DFT results

At the r²SCAN level, Sc2AuAlC (space group P4/mmm, No. 123) shows an imaginary part of the interband dielectric function at 0.5 eV of 32, an imaginary part of the interband dielectric function at 0.75 eV of 32, an imaginary part of the interband dielectric function at 1 eV of 35, an imaginary part of the interband dielectric function at 1.25 eV of 20, an imaginary part of the interband dielectric function at 1.5 eV of 15 and an imaginary part of the interband dielectric function at 2 eV of 13.

According to r²SCAN, CaZrPd2 (space group P4/mmm, No. 123) has an imaginary part of the interband dielectric function at 3 eV of 5.9 and an imaginary part of the interband dielectric function at 5 eV of 10.

According to r²SCAN, MgCo6Ge6 (space group P6/mmm, No. 191) has an imaginary part of the interband dielectric function at 0.5 eV of 28, an imaginary part of the interband dielectric function at 0.75 eV of 18, an imaginary part of the interband dielectric function at 1 eV of 18, an imaginary part of the interband dielectric function at 1.25 eV of 23, an imaginary part of the interband dielectric function at 1.5 eV of 20 and an imaginary part of the interband dielectric function at 2 eV of 14.

According to r²SCAN, ordered Mg0.5Zn1.5IrGe (space group P3m1, No. 156) has an imaginary part of the interband dielectric function at 0.5 eV of 15, an imaginary part of the interband dielectric function at 0.75 eV of 13, an imaginary part of the interband dielectric function at 1 eV of 7.9, an imaginary part of the interband dielectric function at 1.25 eV of 10, an imaginary part of the interband dielectric function at 1.5 eV of 13 and an imaginary part of the interband dielectric function at 2 eV of 12.

At the r²SCAN level, BiGaSbO6 (space group P-31c) shows an imaginary part of the interband dielectric function at 0.5 eV of 0.03, an imaginary part of the interband dielectric function at 0.75 eV of 0.01, an imaginary part of the interband dielectric function at 1 eV of 0.02, an imaginary part of the interband dielectric function at 1.25 eV of 0.65, an imaginary part of the interband dielectric function at 1.5 eV of 1.3 and an imaginary part of the interband dielectric function at 2 eV of 2.4.

According to r²SCAN, BaAu4Ga4 (space group P42/nmc, No. 137) has an imaginary part of the interband dielectric function at 0.5 eV of 102, an imaginary part of the interband dielectric function at 0.75 eV of 70, an imaginary part of the interband dielectric function at 1 eV of 44, an imaginary part of the interband dielectric function at 1.25 eV of 29, an imaginary part of the interband dielectric function at 1.5 eV of 22 and an imaginary part of the interband dielectric function at 2 eV of 19.

At the r²SCAN level, LaZrZn2 (space group P4/mmm, No. 123) shows an imaginary part of the interband dielectric function at 0.5 eV of 40, an imaginary part of the interband dielectric function at 0.75 eV of 34, an imaginary part of the interband dielectric function at 1 eV of 34, an imaginary part of the interband dielectric function at 1.25 eV of 32, an imaginary part of the interband dielectric function at 1.5 eV of 29 and an imaginary part of the interband dielectric function at 2 eV of 18.

At the r²SCAN level, Zr4Zn3 (space group I4/mmm, No. 139) shows an imaginary part of the interband dielectric function at 0.5 eV of 58, an imaginary part of the interband dielectric function at 0.75 eV of 46, an imaginary part of the interband dielectric function at 1 eV of 39, an imaginary part of the interband dielectric function at 1.25 eV of 34, an imaginary part of the interband dielectric function at 1.5 eV of 28 and an imaginary part of the interband dielectric function at 2 eV of 24.